Calculated properties

Compound  Symmetry  Theory  Remark  Result
cubic Si3As4  P-43m  r2SCAN  -  molar heat capacity at constant volume at 50 K 38.5 J/(mol K); molar heat capacity at constant volume at 100 K 84.7 J/(mol K); molar heat capacity at constant volume at 200 K 135.1 J/(mol K); molar heat capacity at constant volume at 298 K 154.0 J/(mol K); molar heat capacity at constant volume at 600 K 168.7 J/(mol K); molar heat capacity at constant volume at 1000 K 172.2 J/(mol K)
rhombohedral Ga2Au4CuLa  R-3m  r2SCAN  -  energy above the ground-state hull 70 meV per atom; energy of cohesion 3.84 eV per atom; D(EF) 0.34 per eV per atom; unenhanced Sommerfeld coefficient γ 6.48 mJ/(mol K²); mass per unit volume 12.29 g/cc; formation energy per atom including spin-orbit coupling -0.450 eV per atom
orthorhombic Pd3Ni2Ir4  Immm  PBEsol+DMFT  -  Sommerfeld parameter γ 34.992 mJ/(mol K²)
orthorhombic Al2PdSc  Cmcm  r2SCAN  -  energy above the ground-state hull 0.0 meV per atom; energy of cohesion 4.64 eV per atom; D(EF) 0.42 per eV per atom; unenhanced Sommerfeld coefficient γ 3.96 mJ/(mol K²); mass per unit volume 4.94 g/cc
tetragonal Al4V2Sc  I4/mmm  r2SCAN, harmonic, at constant volume  -  isochoric heat capacity at 298 K from r2SCAN harmonic lattice dynamics 152.6 J/(mol K)
amorphous Zr77Y23 oxide  -  r2SCAN+rVV10  a learned potential made the glass  vibrational contribution to the entropy at room temperature 2.33 k_B per atom; energy of zero-point motion 66.2 meV per atom
CaBe2Ge2-type Ni2LaAs2  -  r2SCAN  -  molar heat capacity at constant volume at 50 K 39.0 J/(mol K); molar heat capacity at constant volume at 100 K 84.5 J/(mol K); molar heat capacity at constant volume at 200 K 112.0 J/(mol K); molar heat capacity at constant volume at 298 K 118.5 J/(mol K); molar heat capacity at constant volume at 600 K 123.0 J/(mol K); molar heat capacity at constant volume at 1000 K 124.0 J/(mol K)
hexagonal InSc2N  P63/mmc  r2SCAN  -  energy above the ground-state hull 40 meV per atom; energy of cohesion 5.14 eV per atom; D(EF) 0.54 per eV per atom; unenhanced Sommerfeld coefficient γ 5.12 mJ/(mol K²); mass per unit volume 5.30 g/cc